DFT results

Calculations on La2PdSe3 in No. 62 with derived from AMSET without the carriers' screening of phonons (r2SCAN's bands fitted to HSE06's, with spin-orbit coupling), and from the phonons' Boltzmann equation (r2SCAN+rVV10) yield a peak figure of merit with electrons at 600 K for the lattice scaled from 300 K of 0.59.